DFT results

According to r²SCAN+U, Na4UMo4O16 (I41/a) has a mean Bader effective charge Q_B of Na of 0.90 e, a mean Bader effective charge Q_B of U of 2.77 e, a mean Bader effective charge Q_B of Mo of 2.77 e and a mean Bader effective charge Q_B of O of -1.09 e. At the r²SCAN level, monoclinic Ho5Co4Si14 (No. 14) shows a mean Bader effective charge Q_B of Ho of 1.54 e, a mean Bader effective charge Q_B of Co of -0.65 e and a mean Bader effective charge Q_B of Si of -0.36 e.